Calculated properties

Calculations on a (110)-oriented slab of GdCu₂In (about 9 Å thick, with Hf for the outermost Gd) with DFT-PBEsol yield a mean distance to the nearest neighbour of 2.713 Å, a height between the outermost atoms of 7.004 Å and a distance from a replaced site to the nearest atom of the rest of the film of 2.601 Å.